Calculated properties

[r2SCAN] LiLaTe2 in R-3m, No. 166: crystallographic density D_x = 5.18 g cm⁻³, energy relative to competing phases = 23 meV per atom, cohesive energy (E_coh) = 4.12 eV atom⁻¹
[r2SCANh] Er2Be2GeO7 in P-421m, No. 113: crystallographic density D_x = 7.03 g cm⁻³, energy relative to competing phases = -8 meV per atom
[r2SCAN] Sb4AlN5 in R3m: crystallographic density D_x = 5.086 g cm⁻³, mean nearest-neighbour distance = 2.069 Å, lattice parameter a = 3.221 Å, cell parameter along the c axis = 63.68 Å, average distance from the Sb site to its 4 nearest neighbors = 2.399 Å
[r2SCAN] Hf2Ta2C3 in R-3m, No. 166: crystallographic density D_x = 13.73 g cm⁻³, energy relative to competing phases = 3 meV per atom, cohesive energy (E_coh) = 8.27 eV atom⁻¹, density of states at the Fermi level = 0.22 per eV per atom
[r2SCAN+rVV10] GeSiTe glass (atomic ratio Ge:Si:Te = 42:22:36) (remark: a learned potential made the glass): dens. = 4.897 g cm⁻³, elastic modulus (E) = 45.159 GPa, ⟨CN⟩ = 3.293, bond length averaged over all bonds = 2.542 Å, per-atom formation energy = 0.104 eV atom⁻¹
[r2SCAN] CaPt in Cmcm, No. 63: crystallographic density D_x = 8.56 g cm⁻³, cohesive energy (E_coh) = 4.82 eV atom⁻¹, density of states at the Fermi level = 0.132 per eV per atom
[r2SCAN] Sc6Ni2Al in Immm, No. 71: crystallographic density D_x = 3.85 g cm⁻³, energy relative to competing phases = -4 meV per atom, cohesive energy (E_coh) = 4.48 eV atom⁻¹, density of states at the Fermi level = 0.79 per eV per atom
[r2SCAN] CoNi15Al4 in P4/mmm, No. 123: crystallographic density D_x = 7.98 g cm⁻³